DFT results

ZnPt<sub>2</sub>LaSi (#129), (100) facet, 4.2 Å film by r2SCAN+SOC (remark: doubtful: it includes the strain energy of another functional's geometry) => surface formation energy 1.16 J m⁻²
Sr2Pt4Al3Ge (P-4m2) by r2SCAN => volume-specific absorption cross-section σ<sub>abs</sub>/V of a small sphere in H₂O (400–700 nm) 28 μm²/μm³, volume-specific absorption cross-section σ<sub>abs</sub>/V of a small sphere in H₂O (700–1350 nm) 5.0 μm²/μm³